ScRhTe (space group F-43m)
functional: r2SCAN+rVV10
volume of the conventional unit cell (12 atoms): 245.0 Å³

Br4H2PrTb (space group P-6m2)
functional: r2SCAN+rVV10
volume of the conventional unit cell: 186.6 Å³
number of formula units Z: 1